Task: estimate the PBEsol+DMFT result for Zr3Co2Cu3 in P-62m (-2.25% axial strain in the [0001] direction).
Answer: electronic heat capacity coefficient γ 20.328 mJ/(mol K²)